Ti3O3N2 (Cmcm) | r2SCAN with independent particles and HSE06's gap, where absorption reaches 1 per μm (remark: by direct transitions alone, 0.14 eV above the indirect gap) | photon energy at α = 1 × 10⁴ cm⁻¹: 2.88 eV
Ba$_{3}$NaSbSi (Pmn2$_{1}$) | r2SCAN+rVV10 with independent particles and G0W0's gap, where absorption reaches 1 per μm | photon energy at α = 1 × 10⁴ cm⁻¹: 0.69 eV
Li$_{4}$MoO$_{5}$ (Cc), gap: HSE06, wavelength: 1550, thickness: 500 | r2SCAN+rVV10 with independent particles and HSE06's gap, where absorption reaches 1 per μm | photon energy at α = 1 × 10⁴ cm⁻¹: 3.96 eV
calcite-type AlBO3 (R-3c), gap: HSE06, wavelength: 193, thickness: 500 | r2SCAN with independent particles and HSE06's gap, where absorption reaches 1 per μm (remark: by direct transitions alone, 0.59 eV above the indirect gap) | photon energy at α = 1 × 10⁴ cm⁻¹: 8.54 eV
CaLa2GeI4 (P-3m1), gap: G0W0, wavelength: 1064, thickness: 500 | r2SCAN+rVV10 with independent particles and G0W0's gap, where absorption reaches 1 per μm (remark: by direct transitions alone, 0.06 eV above the indirect gap) | photon energy at α = 1 × 10⁴ cm⁻¹: 0.88 eV
CdTc2O7S (P3m1) | r2SCAN with independent particles and HSE06's gap, where absorption reaches 1 per μm (remark: by direct transitions alone, 0.06 eV above the indirect gap) | photon energy at α = 1 × 10⁴ cm⁻¹: 3.35 eV
Ge$_{3}$Li$_{2}$N$_{4}$O (Cm) | r2SCAN+rVV10 with independent particles and HSE06's gap, where absorption reaches 1 per μm (remark: by direct transitions alone, 0.28 eV above the indirect gap) | photon energy at α = 1 × 10⁴ cm⁻¹: 3.42 eV
As$_{2}$Be$_{2}$Mg (P-3m1) | r2SCAN with independent particles and HSE06's gap, where absorption reaches 1 per μm (remark: by direct transitions alone, 2.41 eV above the indirect gap) | photon energy at α = 1 × 10⁴ cm⁻¹: 3.37 eV
Al$_{2}$O$_{6}$W (P312) | r2SCAN+rVV10 with independent particles and G0W0's gap, where absorption reaches 1 per μm (remark: by direct transitions alone, 0.20 eV above the indirect gap) | photon energy at α = 1 × 10⁴ cm⁻¹: 4.63 eV
YMgScSe4 (Imma), gap: own, wavelength: 589, thickness: 500 | r2SCAN with independent particles and r2SCAN's gap, where absorption reaches 1 per μm (remark: 0.60 eV above the gap) | photon energy at α = 1 × 10⁴ cm⁻¹: 2.23 eV
AsSbSr$_{3}$ (R-3) | r2SCAN with independent particles and r2SCAN's gap, where absorption reaches 1 per μm (remark: by direct transitions alone, 0.19 eV above the indirect gap) | photon energy at α = 1 × 10⁴ cm⁻¹: 1.48 eV
LiRaF3 (Pm-3m), gap: HSE06, wavelength: 193, thickness: 500 | r2SCAN with independent particles and HSE06's gap, where absorption reaches 1 per μm (remark: 0.47 eV above the gap) | photon energy at α = 1 × 10⁴ cm⁻¹: 9.58 eV
Ba2CdI3Br3 (P31m), gap: HSE06, wavelength: 589, thickness: 500 | r2SCAN+rVV10 with independent particles and HSE06's gap, where absorption reaches 1 per μm (remark: by direct transitions alone, 0.14 eV above the indirect gap) | photon energy at α = 1 × 10⁴ cm⁻¹: 3.13 eV
MgIn2Te4 (I-42m) | r2SCAN with independent particles and rev-vdW-DF2's gap, where absorption reaches 1 per μm | photon energy at α = 1 × 10⁴ cm⁻¹: 0.89 eV
GeSSrTe (Pmn2$_{1}$) | an independent-particle absorption spectrum (r2SCAN, shifted to HSE06's gap) (remark: by direct transitions alone, 0.03 eV above the indirect gap) | photon energy at α = 1 × 10⁴ cm⁻¹: 1.30 eV
Al$_{6}$Ge$_{4}$Mg$_{6}$S$_{19}$ (Pm), gap: HSE06, wavelength: 589, thickness: 500 | r2SCAN+rVV10 with independent particles and HSE06's gap, where absorption reaches 1 per μm (remark: by direct transitions alone, 0.24 eV above the indirect gap) | photon energy at α = 1 × 10⁴ cm⁻¹: 2.83 eV